monoclinic sodium antimonite (NaSbO₂) (C2/m, monoclinic) | r2SCAN | highest zone-centre vibrational wavenumber excluding the longitudinal-optical (LO) shift: 683 cm^-1 | wavenumber of the most intense Raman band: 496 cm^-1 | Raman scattering efficiency of the strongest peak above 50 cm⁻¹: 1322.5 10⁻⁹ per cm and steradian | total Raman dS/dΩ (non-LO modes with ω > 50 cm⁻¹): 4501.4 10⁻⁹ per cm and steradian | integrated intensity of the strongest Raman peak relative to the total above 50 cm⁻¹ (LO modes excluded): 29 %
cotunnite-type tin(II) chloride (Pnma, orthorhombic) | r2SCAN+rVV10 | highest zone-centre vibrational wavenumber excluding the longitudinal-optical (LO) shift: 254 cm^-1 | position of the strongest Raman peak between 120 and 400 cm⁻¹: 202 cm^-1 | differential Raman cross-section per unit volume of the most intense peak between 120 and 400 cm⁻¹: 634.4 10⁻⁹ per cm and steradian | total Raman scattering efficiency in the 120–400 cm⁻¹ range (excluding LO modes): 1589.6 10⁻⁹ per cm and steradian | Raman area ratio A_peak/A_total (strongest peak within 120–400 cm⁻¹ over full spectrum): 27 %